* PtTe2 on WSTe: r2SCAN+rVV10 with HSE06 band edges electron barrier from WSTe into PtTe₂ -0.847 eV